First-principles data

[DFT (LDA)] Cs2 Na2 Se1 Te1 (P4mm, no. 99): unit cell volume = 202.4 Å³, number of formula units Z = 1, volume per atom = 33.73 Å³